First-principles data

1. GeSb2Se4 in R3m: HSE06+D3 net moment m per formula unit 0.00 Bohr magnetons
2. B2 TiZn in Pm-3m: DFT (r2SCAN) magnetic moment per formula unit 0.00 μB
3. Tl5S2Br in I4/mcm: r²SCAN+rVV10 magnetic moment per formula unit 0.00 μB
4. MgMoF6 in P63/mmc: TM (remark: another spin order may be lower) net moment per formula unit 1.92 μB
5. InAlO3 in R3c: DFT (r2SCAN) magnetic moment per formula unit 0.00 μB
6. AuCu3-type UAl3: DFT (r2SCAN) magnetic moment 0.00 μB/formula unit
7. NaTl2NiF6 in Fm-3m: PBE+U (remark: another spin order may be lower) magnetic moment 2.95 μB per formula unit
8. LiBr in P63/mmc: DFT (r2SCAN) net moment m per formula unit 0.00 Bohr magnetons